Simulation summary

DFT (r2SCAN) run on Hf3Au4Sn4 [#121] finished: D_calc = 11.32 g/cm³, E_compound − E_competing phases = -35 meV per atom, cohesive energy per atom = 4.60 eV per atom
DFT (r2SCAN) run on Sc2HfCu [#123] finished: C_abs/V of a small sphere in water (400–700 nm) = 22 μm²/μm³, C_abs/V of a small sphere in water (700–1350 nm) = 5.4 μm²/μm³
DFT (r2SCAN) run on MgZn12 [#139] finished: free-carrier plasma energy without interband screening = 6.78 eV, minimum unscreened ħω_p over polarizations = 6.38 eV, lowest plasmon excitation energy = 11.85 eV, Q_LSP (−ε′/ε″) at 633 nm = 1.0, solar absorptance of an opaque sample = 18 %, luminous transmittance of a 10 nm thick film = 11 %
DFT (r2SCAN) run on CuBSeS(010) [#9] finished: surface energy σ = 0.27 J/m²
DFT (r2SCAN) run on La3Rh9Sn3Si2 [#189] finished: electric field gradient (EFG) Vzz at lanthanum nuclei = 18.8 ×10²¹ V/m², η of the EFG at La = 0.24, size of the La NMR quadrupolar coupling CQ = 93.5 MHz, highest nuclear quadrupole resonance frequency of lanthanum = 19.9 MHz, electric field gradient (EFG) Vzz at tin nuclei = 6.52 ×10²¹ V/m², η of the EFG at Sn = 0.15
MACE-MPA-0 (machine-learned potential) run on BeZn4Se5 [#82] (remark: without LO-TO splitting) finished: highest Γ-point phonon frequency = 450 1/cm
r2SCAN+U run on CoCrO4 [Cmcm] finished: electric field gradient (EFG) Vzz at cobalt nuclei = 8.94 ×10²¹ V/m², η of the EFG at Co = 0.47, size of the Co NMR quadrupolar coupling CQ = 90.8 MHz, highest nuclear quadrupole resonance frequency of cobalt = 19.0 MHz, electric field gradient (EFG) Vzz at chromium nuclei = -1.58 ×10²¹ V/m², η of the EFG at Cr = 0.82
r2SCAN+rVV10 run on C15H17Cl2NO2 [#2] finished: heat of formation = -0.19 eV per atom
r2SCAN's bands fitted to HSE06's (with spin-orbit coupling) run on AgAlTe2 [I-42d] finished: HSE06+SOC band gap of the bands used = 1.89 eV
r2SCAN+rVV10 run on Ba2Mg2As2O [#194], at 600 K finished: frequency at 50% cumulative lattice thermal conductivity for 100 nm grains = 61 1/cm, frequency at 90% cumulative lattice thermal conductivity for 100 nm grains = 132 1/cm
r2SCAN+rVV10 run on ScBr2Cl [#12] finished: rate of change of the band gap with pressure = -225 meV/GPa, calculated dE_g/d ln V = 3.14 eV, calculated derivative of the smallest direct gap with respect to ln V = 3.14 eV, bulk modulus = 14.0 GPa
DFT (r2SCAN) run on La3Rh2Si4 [#12] finished: reflectance dip wavelength = 580 nm, reflectance at the dip minimum = 42 %